DFT results

When hexagonal PbCdYb (P-62m) is calculated with DFT (r2SCAN), the L* (CIELAB colour) is 82, the redness (a*) is 1, the yellowness (b*) is -1 and the C*ab is 2.

When orthorhombic AlMn2 (Cmcm) is calculated with DFT (r2SCAN), the L* (CIELAB colour) is 77, the redness (a*) is -1, the yellowness (b*) is 2 and the C*ab is 3.

We ran DFT (r2SCAN) on tetragonal Zn2Ti3Hf (P4/mmm) and found that its L* (CIELAB colour) is 79, its redness (a*) is 0.00, its yellowness (b*) is 4 and its C*ab is 4.

We ran DFT (r2SCAN) on hexagonal Sn3PdRu2Sc3 (P-62m) and found that its L* (CIELAB colour) is 74, its redness (a*) is 1, its yellowness (b*) is -4 and its C*ab is 5.

We ran DFT (r2SCAN) on cubic Ga12PdHo4 (Im-3m) and found that its L* (CIELAB colour) is 83, its redness (a*) is 1, its yellowness (b*) is -2 and its C*ab is 2.

We ran DFT (r2SCAN) on tetragonal IrFeHf2 (P4/mmm) and found that its L* (CIELAB colour) is 74, its redness (a*) is 3, its yellowness (b*) is 1 and its C*ab is 3.

We ran DFT (r2SCAN) on orthorhombic Nb2GaS4 (Imm2) and found that its L* (CIELAB colour) is 67, its redness (a*) is 1, its yellowness (b*) is -5 and its C*ab is 5.

When TiIr2Al3 (Pmc21) is calculated with DFT (r2SCAN), the L* (CIELAB colour) is 75, the redness (a*) is 1, the yellowness (b*) is 0.00 and the C*ab is 1.

When orthorhombic Y3SiTe2 (Immm) is calculated with r2SCAN+rVV10, the L* (CIELAB colour) is 65, the redness (a*) is -1, the yellowness (b*) is 3 and the C*ab is 3.

We ran DFT (r2SCAN) on tetragonal Tl4Sr9H (I4/m) and found that its L* (CIELAB colour) is 76, its redness (a*) is 2, its yellowness (b*) is 4 and its C*ab is 5.

We ran DFT (r2SCAN) on ScRu3Al2 (Cmmm) and found that its L* (CIELAB colour) is 69, its redness (a*) is 5 and its C*ab is 5.

We ran DFT (r2SCAN) on tetragonal GaIr2TiY (I-4m2) and found that its L* (CIELAB colour) is 77, its redness (a*) is -6, its yellowness (b*) is 0.00 and its C*ab is 6.

We ran DFT (r2SCAN) on orthorhombic Ir2RhW (Ama2) and found that its L* (CIELAB colour) is 82, its redness (a*) is -1, its yellowness (b*) is -1 and its C*ab is 2.

We ran DFT (r2SCAN) on monoclinic IrRh5 (C2/m) and found that its L* (CIELAB colour) is 92, its redness (a*) is -1, its yellowness (b*) is 3 and its C*ab is 3.

When monoclinic Au5Ni2La4 (P2/m) is calculated with DFT (r2SCAN), the L* (CIELAB colour) is 76, the redness (a*) is 0.00, the yellowness (b*) is 2 and the C*ab is 2.

When hexagonal Ga2Rh3Ca (P6/mmm) is calculated with DFT (r2SCAN), the L* (CIELAB colour) is 83, the redness (a*) is -5, the yellowness (b*) is 6 and the C*ab is 8.

We ran DFT (r2SCAN) on monoclinic In2Ag6Mg3 (C2/m) and found that its L* (CIELAB colour) is 87, its redness (a*) is -2, its yellowness (b*) is -3 and its C*ab is 3.

When tetragonal CoMnTi2 (P4/mmm) is calculated with DFT (r2SCAN), the L* (CIELAB colour) is 82, the redness (a*) is 0.00, the yellowness (b*) is 0.00 and the C*ab is 0.00.

When orthorhombic Ga9Au2Ca3 (Immm) is calculated with DFT (r2SCAN), the L* (CIELAB colour) is 84, the redness (a*) is 1, the yellowness (b*) is -1 and the C*ab is 1.

When tetragonal AlPd4V (P4/mmm) is calculated with DFT (r2SCAN), the L* (CIELAB colour) is 82, the redness (a*) is 1, the yellowness (b*) is 4 and the C*ab is 4.

We ran DFT (r2SCAN) on tetragonal SnZn4La2Ge3 (P-4m2) and found that its L* (CIELAB colour) is 82, its redness (a*) is 0.00, its yellowness (b*) is 1 and its C*ab is 1.

We ran DFT (r2SCAN) on tetragonal Pd5Ca2Ge2 (P4/mmm) and found that its L* (CIELAB colour) is 82, its redness (a*) is 0.00, its yellowness (b*) is 5 and its C*ab is 5.

When Ta3Nb4Au2 (C2/m) is calculated with DFT (r2SCAN), the L* (CIELAB colour) is 82, the redness (a*) is 0.00, the yellowness (b*) is 4 and the C*ab is 4.

When orthorhombic samarium tritelluride (Cmcm) is calculated with r2SCAN+rVV10, the L* (CIELAB colour) is 73, the redness (a*) is 16, the yellowness (b*) is 17 and the C*ab is 24.

When tetragonal Zn3IrSc4 (P4/mmm) is calculated with DFT (r2SCAN), the L* (CIELAB colour) is 74, the redness (a*) is 0.00, the yellowness (b*) is 6 and the C*ab is 6.

We ran DFT (r2SCAN) on tetragonal IrMnTi2 (P4/mmm) and found that its L* (CIELAB colour) is 83, its redness (a*) is 1, its yellowness (b*) is 1 and its C*ab is 1.

When orthorhombic Al11Zr4Ge (Pmmm) is calculated with DFT (r2SCAN), the L* (CIELAB colour) is 81, the redness (a*) is -1, the yellowness (b*) is 3 and the C*ab is 3.

We ran DFT (r2SCAN) on cubic Co4MnSc (F-43m) and found that its L* (CIELAB colour) is 81, its redness (a*) is 2, its yellowness (b*) is 1 and its C*ab is 2.

We ran DFT (r2SCAN) on L10 HgPt and found that its L* (CIELAB colour) is 77, its redness (a*) is 3, its yellowness (b*) is 3 and its C*ab is 5.

We ran DFT (r2SCAN) on orthorhombic GaCu3La3 (Cmcm) and found that its L* (CIELAB colour) is 83, its redness (a*) is -3, its yellowness (b*) is 7 and its C*ab is 8.

When rhombohedral Au4Y3 (R-3) is calculated with DFT (r2SCAN), the L* (CIELAB colour) is 81, the redness (a*) is 0.00, the yellowness (b*) is 19 and the C*ab is 19.

We ran DFT (r2SCAN) on Sc4Pt2In5 (P2/m) and found that its L* (CIELAB colour) is 78, its redness (a*) is 1, its yellowness (b*) is 5 and its C*ab is 5.